{"compound": "orthorhombic rubidium silver thallium selenide RbAg2TlSe2", "space_group": "Pmma, no. 51", "method": "hybrid DFT (HSE06)", "volume of the unit cell (Z = 2) [Å³]": 344.8}
{"compound": "rhombohedral magnesium zinc titanium oxide MgZnTi2O6", "space_group": "R3, no. 146", "method": "PET-MAD-S 1.6 (machine-learned potential)", "cell volume V (hexagonal axes) [Å³]": 307.7, "number of formula units Z": 3}
{"compound": "monoclinic magnesium mercury zinc selenide Mg30HgZnSe31", "space_group": "Pm, no. 6", "method": "r2SCAN+rVV10", "volume of the conventional unit cell [Å³]": 1291, "number of atoms in the cell": 63}
{"compound": "orthorhombic scandium tantalum ruthenium silicide ScTaRu2Si2", "space_group": "Pmn21, no. 31", "method": "PET-OMat-S (machine-learned potential)", "cell volume [Å³]": 185.0, "number of atoms in the cell": 12, "volume per atom [Å³]": 15.42}
{"compound": "orthorhombic potassium molybdenum oxide K2Mo3O10", "space_group": "Fmm2, no. 42", "method": "DFT (r2SCAN)", "volume of the unit cell (60 atoms) [Å³]": 775.2}
{"compound": "HoPtBe", "space_group": "Pnma", "method": "DFT (r2SCAN)", "cell volume [Å³]": 203.6, "number of formula units Z": 4}
{"compound": "LaTaO4", "space_group": "P2/c", "method": "PET-OMat-S+D3(BJ) (machine-learned potential)", "conventional cell volume (12 atoms) [Å³]": 165.2, "volume per atom [Å³]": 13.77}
{"compound": "Ca6Bi3P", "space_group": "C2/m", "method": "r2SCAN+rVV10", "conventional cell volume (Z = 2) [Å³]": 694.0, "volume per atom [Å³]": 34.70}
{"compound": "tetragonal Sr-Cd-In-Sn compound SrCdIn2Sn", "space_group": "I4mm, no. 107", "method": "DFT (PBEsol)", "unit-cell volume [Å³]": 281.1, "number of formula units Z": 2, "volume per atom [Å³]": 28.11}
{"compound": "orthorhombic MgGeAsP", "space_group": "I212121, no. 24", "method": "DFT (r2SCAN)", "unit-cell volume (16 atoms) [Å³]": 372.8}
{"compound": "cubic iron tin phosphide Fe4SnP12", "space_group": "Im-3, no. 204", "method": "DFT (r2SCAN)", "unit cell volume [Å³]": 479.4, "number of formula units Z": 2}
{"compound": "tetragonal lithium cadmium titanium oxide Li2CdTiO4", "space_group": "I-42m, no. 121", "method": "hybrid DFT (HSE06)", "cell volume V (Z = 2) [Å³]": 191.7}
{"compound": "orthorhombic NiGe", "space_group": "Pnma", "method": "DFT (LDA)", "unit cell volume [Å³]": 102.7, "number of atoms in the cell": 8}
{"compound": "hexagonal HfZrCGe", "space_group": "P-6m2, no. 187", "method": "rev-vdW-DF2", "volume of the conventional unit cell (Z = 2) [Å³]": 128.8}
{"compound": "tetragonal ordered CuIn0.5Ga0.5Se2", "space_group": "I-4, no. 82", "method": "SevenNet-0 (machine-learned potential)", "cell volume (16 atoms) [Å³]": 383.3, "volume per atom [Å³]": 23.96}
{"compound": "cubic Zr-Ga compound ZrGa3", "space_group": "Pm-3m, no. 221", "method": "DFT (r2SCAN)", "cell volume [Å³]": 68.48, "number of formula units Z": 1, "volume per atom [Å³]": 17.12}
{"compound": "triclinic bismuth scandium oxide BiScO2", "space_group": "P-1, no. 2", "method": "r2SCAN+rVV10", "unit cell volume (72 atoms) [Å³]": 1190}
{"compound": "monoclinic rubidium cerium scandium selenide Rb2CeSc2Se6", "space_group": "C2/m, no. 12", "method": "r2SCAN+rVV10", "cell volume V (Z = 2) [Å³]": 671.4}
{"compound": "orthorhombic hafnium zirconium aluminum nitride Hf2ZrAlN", "space_group": "Cmcm, no. 63", "method": "DFT (r2SCAN)", "unit cell volume (Z = 4) [Å³]": 337.8}
{"compound": "tetragonal Mg-In-Ga compound MgIn2Ga", "space_group": "I-4m2, no. 119", "method": "DFT (PBEsol)", "unit cell volume (8 atoms) [Å³]": 176.0}
{"compound": "monoclinic rubidium copper mercury chloride Rb2CuHgCl6", "space_group": "C2/c, no. 15", "method": "r2SCAN+rVV10", "volume of the unit cell (40 atoms) [Å³]": 1102, "volume per atom [Å³]": 27.54}
{"compound": "Hf2C", "space_group": "P-3m1", "method": "mBEEF", "volume of the conventional unit cell (3 atoms) [Å³]": 48.18}
{"compound": "C15 ScNi2", "method": "SevenNet-0 (machine-learned potential)", "cell volume [Å³]": 328.2, "number of atoms in the cell": 24, "volume per atom [Å³]": 13.67}
{"compound": "Mg2InHf3Ir6", "space_group": "Immm", "method": "hybrid DFT (HSE06)", "unit cell volume [Å³]": 389.8, "number of formula units Z": 2}